Calculated properties

monoclinic C<sub>8</sub>H<sub>6</sub>N<sub>3</sub>NaO<sub>2</sub> [C2/c] / r²SCAN+rVV10 / stiffness matrix element C<sub>44</sub>: 14.4 GPa / stiffness matrix element C<sub>55</sub>: 8.9 GPa / stiffness matrix element C<sub>66</sub>: 8.4 GPa / stiffness matrix element C<sub>15</sub>: -5.2 GPa / stiffness matrix element C<sub>25</sub>: 2.3 GPa / stiffness matrix element C<sub>35</sub>: -0.8 GPa
trigonal VMo<sub>3</sub>Se<sub>7</sub>Te [P3m1] / DFT-LDA (remark: doubtful: the smearing may have much effect on the result) / magnetization M: 0.05 μB/atom
tetragonal Bi<sub>2</sub>NiO<sub>6</sub> (bismuth nickel oxide) [P4<sub>2</sub>/mnm], temperature: 600 K / r²SCAN+U / 50% thermal conductivity accumulation frequency at 100 nm grain size: 71 cm^-1 / 90% thermal conductivity accumulation frequency at 100 nm grain size: 191 cm^-1
V-phase Nb<sub>4</sub>Ni<sub>4</sub>Si<sub>7</sub> / r2SCAN meta-GGA / bare intraband plasma frequency ħω_p: 2.26 eV / lowest plasmon energy: 20.97 eV / solar absorptance α<sub>s</sub> (opaque): 45 % / visible transmittance T<sub>vis</sub> at a film thickness of 10 nm: 25 % / width of the photon-energy range with hyperbolic dispersion: 0.00 eV / interband ε<sub>2</sub> averaged over 800–2500 nm: 44
RhPtGa4 [P4/mmm] / r2SCAN meta-GGA / Rh 4d orbital occupancy per atom: 8.4 / occupied Rh 4d band centre relative to E<sub>F</sub>: -2.80 eV / Pt 5d orbital occupancy per atom: 8.9 / occupied Pt 5d band centre relative to E<sub>F</sub>: -4.02 eV / Ga 4s orbital occupancy per atom: 1.1 / occupied Ga 4s band centre relative to E<sub>F</sub>: -6.85 eV
Tl2Au4S3 [Pmmn], (001) surface / r2SCAN meta-GGA / surface formation energy: 0.33 J m-2
full-Heusler Fe<sub>2</sub>VSn / r²SCAN+rVV10, corrected for spin-orbit coupling / formation energy from the elements: 0.01 eV per atom
monoclinic ZrSeS [P2<sub>1</sub>/m], temperature: 300 K / r²SCAN+rVV10 / phononic part of the thermal conductivity for heat flow along the crystallographic a axis: 11 W/m-K / lattice thermal conductivity κ<sub>l</sub> in the b direction: 11 W/m-K / c-axis lattice thermal conductivity: 2.3 W/m-K
GeSb2S4 [R-3m] / rVV10 / minimum optical phonon frequency ω<sub>min</sub> at the Γ point (imaginary modes negative): -44.93 cm^-1
tetragonal Hg<sub>2</sub>Cd<sub>3</sub>SeS<sub>4</sub> [I-4m2] / r²SCAN+rVV10 and r²SCAN (remark: signs depend on the cell's orientation) / e<sub>15</sub> component of the piezoelectric stress tensor: -0.34 C/m² / e<sub>31</sub> component of the piezoelectric stress tensor: -0.39 C/m²
cubic NiMnSb(111)/cubic BaF<sub>2</sub>(111) interface / r²SCAN+rVV10 with HSE06 band edges (remark: this method failed a lab check: a barrier's change between two metals on one substrate) / Φ<sub>Bn</sub>: 2.00 eV / Φ<sub>Bp</sub>: 6.84 eV
tetragonal Ba-Sr-Zn compound BaSr<sub>4</sub>Zn [P4/mmm] / r2SCAN meta-GGA / width of the photon-energy range with hyperbolic dispersion: 0.00 eV / interband ε<sub>2</sub> averaged over 800–2500 nm: 25
triclinic NiInZrS<sub>3</sub> (nickel indium zirconium sulfide) [P-1] / r2SCAN meta-GGA / theoretical density: 4.80 g/cm3
hexagonal BaSi<sub>2</sub> (barium silicide) [P6<sub>3</sub>/mmc] / DFT-LDA / computed VBM–CBM gap: 0.00 eV [experiment: BaSi2 (phase not stated): band gap = 1.3 eV (approximate value)]
tetragonal La-Ru-In compound La<sub>5</sub>RuIn [P4/mmm] / r2SCAN meta-GGA / average net Bader charge per La atom: 0.80 e / average net Bader charge per Ru atom: -2.11 e / average net Bader charge per In atom: -1.88 e
monoclinic KAg<sub>4</sub>F<sub>7</sub> (potassium silver fluoride) [Cm] / r2SCAN meta-GGA / average net Bader charge per K atom: 0.89 e / average net Bader charge per Ag atom: 1.01 e / average net Bader charge per F atom: -0.70 e
Cs2NpNb3O12 [R-3m] / r2SCAN meta-GGA / energy above the hull (EAH): 21 meV atom⁻¹ / atomization energy per atom: 6.05 eV per atom / theoretical density: 5.41 g/cm3 / formation energy with SOC: -2.789 eV per atom
orthorhombic V-Mo-Ni compound VMoNi<sub>4</sub> [Pmmm], SL with (m, n) = (1, 1) / r2SCAN meta-GGA / formation energy from the elements: -0.13 eV per atom
monoclinic Cs<sub>2</sub>NiFeO<sub>4</sub> (cesium nickel iron oxide) [P2<sub>1</sub>/c] / r²SCAN+U / maximum magnetic moment on an individual atom: 3.63 Bohr magnetons / magnetic polarization J: 0.00 T / min(E<sub>non</sub>-FM) − E<sub>FM</sub>: -343 meV per magnetic atom
tetragonal La-Sc-Pd compound LaScPd<sub>6</sub> [P4/mmm] / r2SCAN meta-GGA / formation energy from the elements: -0.83 eV per atom
rhombohedral CoTcO<sub>3</sub> (cobalt technetium oxide) [R32] / r2SCAN meta-GGA / formation energy from the elements: -1.42 eV per atom
SbGaO2Se [P4mm], +0.75% biaxial strain in the (001) plane / HSE06+BSE / median energy of optical transitions: 4.588 eV
triclinic Ba<sub>3</sub>Al<sub>6</sub>Si<sub>2</sub>O<sub>16</sub> [P1], (001)-oriented surface / r2SCAN meta-GGA (remark: may be polar) / surface formation energy: 1.02 J m-2
Fm-3m HoAs(100) on R-3c CaCO3(10-14) / r²SCAN+rVV10 / closest atomic contact across the interface: 2.35 angstrom / interfacial dipole shift: 0.889 eV
Ti2Os4SnGe [P4/mmm] / r2SCAN meta-GGA / rigidity modulus: 134 GPa / Young's modulus E: 343 GPa
Hf<sub>2</sub>Pd/Ge(110) stack / r2SCAN meta-GGA / interfacial energy σ: 0.17 J m-2
Ni<sub>4</sub>B<sub>3</sub>/c-BN(110) stack / r²SCAN with HSE06 band edges (remark: this method failed its lab check) / Φ<sub>Bn</sub>: 2.78 eV / Φ<sub>Bp</sub>: 3.00 eV
tetragonal La<sub>2</sub>MgCo<sub>5</sub>B<sub>2</sub> (lanthanum magnesium cobalt boride) [P4/mbm] / r2SCAN meta-GGA / magnetic polarization J: 0.044 T / spin polarization ratio at the Fermi level: 17 %
olivine-type Mg2SiS4 [Pnma], interstitial Si / r²SCAN with HSE06 band edges / no-phonon line energy for electron trapping by the defect in charge state +1: 2.14 eV / relaxation energy for electron capture in charge state +1: 0.58 eV / average vibrational quantum for electron capture by a centre of charge +1: 41 meV / lower bound to the Huang-Rhys S factor for electron capture at a centre in charge state +1: 14.4 / configuration-coordinate crossing-point barrier for electron capture by the +1 charge state: 1.05 eV / peak emission energy E<sub>em</sub> for electron capture at charge +1 (if radiative): 1.56 eV
TiGeSb [P4/nmm] / PBEsol with spin–orbit coupling / dimensionless electron–phonon coupling (EPC) strength λ: 0.29 / proportion of the total e-ph coupling strength λ carried by the three lowest-lying branches: 23 % / T<sub>c</sub>: 0.00 K / anisotropic superconducting transition temperature: 0.00 K / electronic specific heat coefficient γ including electron-phonon enhancement: 3.9 mJ/(K² mol of formula units) / spin-summed Fermi-level DOS: 0.43 per eV per atom
trigonal SiTe<sub>2</sub>(0001)/trigonal MgBr<sub>2</sub>(0001) junction / r²SCAN+rVV10 / closest atomic contact across the interface: 4.10 angstrom / interfacial dipole shift: 0.113 eV
C6H5K2NaO7 [P-1], O vacancy, site 2i at 0.41 0.09 0.2 / r²SCAN+rVV10 with HSE06 band edges (remark: further charges may be stable) / no-phonon line energy for electron trapping by the defect in charge state +1: 5.68 eV / relaxation energy for electron capture in charge state +1: 3.54 eV / peak emission energy E<sub>em</sub> for electron capture at charge +1 (if radiative): 2.14 eV / luminescence band width at 300 K for capture of an electron by the defect with charge +1: 1.18 eV